Computed values

rhombohedral Ti2Mn3Si (space group R-3m) | DFT-r2SCAN | electronic DOS g(E_F) 0.58 per eV per atom